Crystal, Space group, Functional, Remark, Magnetic moment [μB per formula unit]
VGeO₄, #59, PBEsol, another spin order may be lower, 1.00